| Compound | System | Theory | Lowest calculated energy vs. the NN pair (charge -3, separation 4.47 Å) [eV] |
|---|---|---|---|
| monoclinic gallia | Li–Zn complex (Li_Ga–Zn_Ga) | DFT-r2SCAN | -0.18 |